First-principles data

Compound	Space group	Case	Theory	Result
RbYSi2O6	C2/c	-	r²SCAN + SOC	valence spin splitting 0.00 meV; valence spin splitting coefficient α 0.00 eV Å; conduction spin splitting 0.00 meV; conduction spin splitting coefficient α 0.00 eV Å
Sc3GaN	Pm-3m	-	DFT-r2SCAN	bulk modulus 119 GPa
scandium hafnium silver boride (ScHf4Ag2B8)	P3m1, trigonal	-	DFT-r2SCAN	resistivity at 300 K of a square wire 8 nm wide in r2SCAN 43.7 μΩ cm
silver zirconium fluoride (Ag7Zr6F31)	R-3, rhombohedral	-0.5% [11-20] uniaxial strain	DFT-r2SCAN	mean electron effective mass 0.76 m_e